DFT results

tetragonal RuCo2GeSi2 (P4mm) by HSE06 (remark: another spin order may be lower) -> net magnetic moment 1.96 μB/formula unit
cubic MnGa4 (Im-3m) by r²SCAN -> magnetic moment 0.00 μB per formula unit
monoclinic CaSiSe3 (C2/c) by r²SCAN+rVV10 -> total magnetic moment per formula unit 0.00 μB
Ca2Ta2O7 (Fd-3m) by HSE06 -> net moment 0.00 μB/formula unit
NaPtZn2 (Fm-3m) by r²SCAN -> total spin moment 0.00 μB per formula unit
La4MgBi2 (I-42d) by r²SCAN -> total spin moment per formula unit 0.00 μB
cubic Ti3AlH (Pm-3m) by r²SCAN -> total magnetic moment per formula unit 0.00 μB
tetragonal ZnGaAlO4 (P4_122) by r²SCAN -> net magnetic moment per f.u. 0.00 μB
orthorhombic NiInO3 (Pnma) by r²SCAN+U -> total magnetic moment per formula unit 1.0 μB
LiAuTe (F-43m) by r²SCAN+rVV10 -> total magnetic moment per formula unit 0.00 μB
monoclinic Zn4GaAlAs2Se4 (Pm) by r²SCAN -> total magnetic moment 0.00 μB per formula unit
trigonal RbLiIrCl6 (P-31c) by HSE06 (remark: another spin order may be lower) -> total magnetic moment per formula unit 1.00 μB